DFT results

At the EAM (force field) level, Ti2Ag (I4/mmm) shows a cell volume V (Z = 2) of 107.4 Å³. According to GGA-PBE, HoCoGa₄ (#63) has a cell volume of 410.2 Å³ and a number of formula units Z of 4. At the HSE level, Ga₃BAsBi₃ (#8) shows a conventional cell volume of 421.1 Å³ and a number of atoms in the cell of 16. At the MACE-MPA-0 (machine-learned potential) level, germanium(IV) nitride (#220) shows a unit cell volume (Z = 4) of 329.9 Å³. According to OFR2, PdIn₂ (#140) has a unit-cell volume (12 atoms) of 241.1 Å³ and a volume per atom of 20.09 Å³. According to GGA-PBE, CaMn₂Pb₂ (#139) (remark: not the ground state) has a unit cell volume of 255.1 Å³ and a number of formula units Z of 2. According to r²SCAN+U, Al7VO12 (R3) has a unit cell volume (hexagonal axes, Z = 3) of 523.2 Å³. At the GGA-PBE level, quadruple perovskite calcium copper ruthenate shows a unit cell volume of 416.0 Å³ and a number of formula units Z of 2. According to r²SCAN, Hf₃Ni₇ (#2) has a cell volume V of 266.0 Å³, a number of atoms in the cell of 20 and a volume per atom of 13.30 Å³. At the DFT-LDA level, CaPd₂P₂ (#139) shows a cell volume V of 158.8 Å³, a number of formula units Z of 2 and a volume per atom of 15.88 Å³. According to r²SCAN, beryllium diphosphide (#14) has a unit cell volume of 391.0 Å³, a number of formula units Z of 8 and a volume per atom of 16.29 Å³. At the GGA-PBEsol level, Rh2InBi2 (P-3m1) shows a unit cell volume of 108.5 Å³ and a number of atoms in the cell of 5. At the GGA-PBEsol level, CsCl-type SrTe (Pm-3m) shows a unit cell volume (2 atoms) of 64.72 Å³. According to EAM (force field), Ag₇Al₃ (#12) has a volume of the unit cell of 336.2 Å³ and a number of formula units Z of 2. According to PBEsol+U, TaVO₅ (#10) has a conventional cell volume (Z = 2) of 156.8 Å³. At the r²SCAN level, Nb₄Al₂CN (#164) shows a conventional cell volume (Z = 1) of 113.9 Å³. According to SevenNet-l3i5 (machine-learned potential), Ga₄Sb₃Bi (#115) has a unit cell volume of 244.4 Å³, a number of atoms in the cell of 8 and a volume per atom of 30.55 Å³. At the PBE+U level, Fe₆WO₁₂ (#1) shows a conventional cell volume (19 atoms) of 203.1 Å³ and a volume per atom of 10.69 Å³. According to PET-OMat-S (machine-learned potential), C15 ZrZn₂ (#227) has a unit-cell volume (24 atoms) of 406.9 Å³. According to GGA-PBEsol, ordered In₀.₅Al₀.₅S (#15) has a unit cell volume of 372.5 Å³ and a number of atoms in the cell of 16. At the r²SCAN+rVV10 level, Ag₂SiTe₃ (#44) shows a conventional cell volume (12 atoms) of 360.1 Å³ and a volume per atom of 30.01 Å³. At the SOGGA level, Cu3Au-type VIr₃ shows a volume of the conventional unit cell of 54.23 Å³ and a number of formula units Z of 1. At the SCAN level, Na₃Si₁₇ (#227) shows a unit cell volume of 3154 Å³ and a number of formula units Z of 8. According to r²SCAN, CsCu₂VSe₄ (#40) has a volume of the unit cell of 862.4 Å³ and a number of atoms in the cell of 32.